DFT results

β-HgS (#216) by optPBE-vdW → unit cell volume 219.6 Å³, number of formula units Z 4
YIr4B4 (P42/nmc) by r2SCAN meta-GGA → cell volume 214.9 Å³, number of formula units Z 2
trigonal Li2PbSnS5 (#156) by DFT-LDA → unit-cell volume 173.4 Å³, number of formula units Z 1
monoclinic Ba2AcTaO6 (#12) by r2SCAN meta-GGA → cell volume V 335.4 Å³, number of formula units Z 2
B19 TiNi by EAM (force field) (remark: doubtful: it relaxed to a cell whose proportions differ from the given one's by over 8%) → unit cell volume (4 atoms) 56.60 Å³
Sb2S2Te (I4/mmm) by PET-MAD-S 1.6 (machine-learned potential) → unit cell volume (10 atoms) 256.2 Å³
hexagonal LaSH (#187) by DFT (PBEsol) → cell volume V (Z = 1) 52.73 Å³
cubic TiP (#225) by MACE-MPA-0 (machine-learned potential) → cell volume V (8 atoms) 119.7 Å³, volume per atom 14.97 Å³
tetragonal HfTe (#129) by r2SCAN+rVV10 → volume of the conventional unit cell 98.96 Å³, number of formula units Z 2
tetragonal CdZn2O3 (#119) by PET-OMAD-S (machine-learned potential) → volume of the unit cell (12 atoms) 157.2 Å³
CaY2HfSe6 (Imma) by r2SCAN meta-GGA → cell volume 2261 Å³, number of atoms in the cell 80, volume per atom 28.26 Å³
tetragonal Y2Pt2SnGe (#115) by MACE-MPA-0 (machine-learned potential) → unit-cell volume 142.7 Å³, number of formula units Z 1
tetragonal SrTiO3 (I4/mcm) by CHGNet 0.3.0 (machine-learned potential) → volume of the unit cell (20 atoms) 245.2 Å³, volume per atom 12.26 Å³
cubic perovskite BaNbO3 (Pm-3m) by DFT (PBEsol) → conventional cell volume 67.55 Å³, number of atoms in the cell 5, volume per atom 13.51 Å³
Mg2Sn2SiO8 (C2/m) by DFT (PBE) → unit cell volume (26 atoms) 305.7 Å³
rhombohedral MgCu4P2 (#166) by r2SCAN meta-GGA → unit cell volume (hexagonal axes) 285.8 Å³, number of formula units Z 3, volume per atom 13.61 Å³
trigonal Zn2TiO4 (#164) by CAM-B3LYP → cell volume 161.7 Å³, number of atoms in the cell 14
tetragonal BaAg2SiSe4 (#121) by PET-OMAD-S (machine-learned potential) → conventional cell volume 404.7 Å³, number of atoms in the cell 16
tetragonal PbHg2MgS4 (#82) by DFT (PBEsol) → unit cell volume 426.1 Å³, number of formula units Z 2, volume per atom 26.63 Å³
rhombohedral RuIr (#166) by DFT (PBE) → unit cell volume (hexagonal axes, Z = 3) 84.86 Å³, volume per atom 14.14 Å³
orthorhombic WMoI4 (#36) by r2SCAN meta-GGA → unit cell volume 2741 Å³, number of formula units Z 12
orthorhombic NbMo6Cr (#65) by HISS → cell volume 242.0 Å³, number of atoms in the cell 16, volume per atom 15.13 Å³
Co4NiPd3 (P-6m2) by EAM (force field) → volume of the unit cell (8 atoms) 101.6 Å³
rhombohedral La2Sn2Te (#166) by PET-OMat-S (machine-learned potential) → cell volume V (hexagonal axes) 487.8 Å³, number of formula units Z 3, volume per atom 32.52 Å³